Calculated properties

Q: What does optPBE-vdW give for orthorhombic In3GaSbAs3 (No. 38)?
A: The unit-cell volume is 482.2 Å³ and the number of atoms in the cell is 16.

Task: estimate the DFT (r2SCAN) result for monoclinic Cs2Li2Zn3Se5 (No. 8).
Answer: cell volume V (Z = 2) 628.8 Å³

Task: estimate the PET-OMAD-S (machine-learned potential) result for monoclinic La3GeSeS (No. 5).
Answer: volume of the unit cell (Z = 2) 329.3 Å³

Task: estimate the SevenNet-l3i5+D3(BJ) (machine-learned potential) result for C6H14N4O4S2 (P-1) (remark: doubtful: it relaxed to a cell whose proportions differ from the given one's by over 8%).
Answer: cell volume V 301.8 Å³ and number of atoms in the cell 30

Q: What does DFT (PBEsol) give for orthorhombic Ti3Ga5 (No. 47)?
A: The unit cell volume (Z = 1) is 121.3 Å³.

Q: What does PET-OMat-S (machine-learned potential) give for tetragonal PdPb2 (No. 140)?
A: The unit cell volume is 294.0 Å³, the number of formula units Z is 4 and the volume per atom is 24.50 Å³.

Q: What does DFT (r2SCAN) give for orthorhombic GeSi3 (No. 59)?
A: The cell volume V (8 atoms) is 165.5 Å³.

Q: What does PBE+U give for Rb2Ag3CrO4 (Ibam)?
A: The unit cell volume is 826.8 Å³ and the number of formula units Z is 4.

Q: What does r²SCAN+rVV10 give for triclinic K5Ge2Se5 (No. 2)?
A: The unit cell volume is 741.4 Å³, the number of atoms in the cell is 24 and the volume per atom is 30.89 Å³.

Task: estimate the DFT (r2SCAN) result for MgCd3SeTe3 (R3m).
Answer: unit cell volume (hexagonal axes, 24 atoms) 792.7 Å³

Task: estimate the PBE+U result for monoclinic Ca3Ni2O5 (No. 8).
Answer: unit cell volume 253.2 Å³ and number of atoms in the cell 20

Q: What does MACE-MPA-0 (machine-learned potential) give for monoclinic BaAg2GeSSe3 (No. 8)?
A: The volume of the conventional unit cell is 425.9 Å³ and the number of atoms in the cell is 16.

Task: estimate the hybrid DFT (HSE06) result for rhombohedral Pb2CdSn2S5 (No. 166).
Answer: unit cell volume (hexagonal axes) 734.4 Å³, number of atoms in the cell 30 and volume per atom 24.48 Å³

Q: What does PET-MAD-S 1.6 (machine-learned potential) give for tetragonal Li2PbPSb (No. 99)?
A: The unit cell volume (Z = 1) is 117.2 Å³ and the volume per atom is 23.44 Å³.

Q: What does PET-OMAD-S (machine-learned potential) give for V2WTa3C6 (P-6)?
A: The unit-cell volume (12 atoms) is 130.4 Å³ and the volume per atom is 10.87 Å³.

Q: What does DFT (PBE) give for tetragonal MoRu2Co (No. 123)?
A: The unit cell volume is 53.58 Å³ and the number of atoms in the cell is 4.